Calculated properties

Crystal, Symmetry, Functional, Remark, Result
Al2 Be1 N4 Si1, "Pc, no. 7", HSE06 hybrid DFT, -, volume of the conventional unit cell (Z = 2) 148.8 Å³
beta-tungsten, -, MS1, -, volume of the conventional unit cell (8 atoms) 127.5 Å³
Fe3 Ga1 Sn2, "P6/mmm, no. 191", HSE12, -, volume of the conventional unit cell (6 atoms) 108.6 Å³
RhCo, R-3m, GGA-PBE, -, volume of the conventional unit cell (hexagonal axes) 76.81 Å³; number of formula units Z 3; volume per atom 12.80 Å³
K1 O5 Tl3 U1, "P2_1/m, no. 11", r2SCAN meta-GGA, -, volume of the conventional unit cell 392.6 Å³; number of atoms in the cell 20
Ir1 Li1, "P-6m2, no. 187", GGA-PBE, -, volume of the conventional unit cell (Z = 1) 27.06 Å³; volume per atom 13.53 Å³
KNa2Ag3SbP, R3m, PET-OMAD-S (machine-learned potential), -, "volume of the conventional unit cell (hexagonal axes, 24 atoms) 585.3 Å³"
barium nitride hydride, "P-3m1, no. 164", HISS+SOC, -, volume of the conventional unit cell 91.61 Å³; number of formula units Z 1
Ag1 Mg4 Rh1, "P4/mmm, no. 123", SCAN+rVV10, -, volume of the conventional unit cell (6 atoms) 104.8 Å³
C5 Nb2 V2 W1, "R-3m, no. 166", GGA-PBE, -, volume of the conventional unit cell (hexagonal axes) 306.6 Å³; number of atoms in the cell 30
Br1 Cd2 Cl5 Li2, "P1, no. 1", HSE06 hybrid DFT, -, volume of the conventional unit cell 226.6 Å³; number of formula units Z 1
CLYC (CLYC), -, MACE-MPA-0 (machine-learned potential), -, volume of the conventional unit cell (Z = 4) 1209 Å³; volume per atom 30.22 Å³
alpha-BeI2, Ibam, r2SCAN+rVV10, -, volume of the conventional unit cell 407.5 Å³; number of formula units Z 4
calcium fluoride, "Fm-3m, no. 225", GGA-PBE, -, volume of the conventional unit cell (Z = 4) 167.7 Å³
Al1 Cu1 Hg2 S4, "I-4, no. 82", GGA-PBEsol, -, volume of the conventional unit cell (Z = 2) 341.4 Å³
N32 O3 Sc34 Sr1, "I4/m, no. 87", r2SCAN meta-GGA, -, volume of the conventional unit cell 1609 Å³; number of formula units Z 2
Al1 N1 Zr2, "R3m, no. 160", MACE-MPA-0 (machine-learned potential), -, volume of the conventional unit cell (hexagonal axes) 197.1 Å³; number of formula units Z 3
Cd6Te5S, P-421m, r2SCAN+rVV10, -, volume of the conventional unit cell (24 atoms) 787.2 Å³; volume per atom 32.80 Å³
Ca2 Cd2 P3, "C2/m, no. 12", r2SCAN meta-GGA, -, volume of the conventional unit cell (Z = 4) 624.4 Å³
ordered Hf0.5Zr0.5Br4, "P2, no. 3", r2SCAN+D3(BJ), -, volume of the conventional unit cell (10 atoms) 322.8 Å³
cubic SrTiO3, Pm-3m, GGA-PBE, -, volume of the conventional unit cell (5 atoms) 60.85 Å³
Pt4 Rh1 V5, "P4/mmm, no. 123", r2SCAN meta-GGA, -, volume of the conventional unit cell (Z = 1) 138.8 Å³
La2TbAl6, P6/mmm, r2SCAN meta-GGA, -, volume of the conventional unit cell 209.8 Å³; number of atoms in the cell 9
Sn2CN4, Aea2, GGA-PBEsol, -, volume of the conventional unit cell (28 atoms) 532.5 Å³
KZnInCl6, P312, GGA-PBEsol, -, volume of the conventional unit cell 245.7 Å³; number of formula units Z 1
magnesium germanium nitride, "P3m1, no. 156", r2SCAN+D3(BJ), -, volume of the conventional unit cell 47.29 Å³; number of formula units Z 1; volume per atom 11.82 Å³
Ga2 Rh1, "P4/mmm, no. 123", optB88-vdW, -, volume of the conventional unit cell (Z = 1) 53.90 Å³
La2PdPtGe2N2, P-4m2, GGA-PBEsol, -, volume of the conventional unit cell (Z = 1) 137.3 Å³; volume per atom 17.17 Å³
FeMn2Pd2Ni3, P2/m, r2SCAN+rVV10, not the ground state, volume of the conventional unit cell 102.4 Å³; number of formula units Z 1
trigonal Te, P3121, r2SCAN meta-GGA, -, volume of the conventional unit cell 108.6 Å³; number of atoms in the cell 3; volume per atom 36.20 Å³
Co4 Fe1 Ni3, "R3m, no. 160", r2SCAN meta-GGA, -, "volume of the conventional unit cell (hexagonal axes, Z = 3) 259.1 Å³"
Al1 Ga2 In1 P4, "I-4, no. 82", HSE06 hybrid DFT, -, volume of the conventional unit cell 346.1 Å³; number of formula units Z 2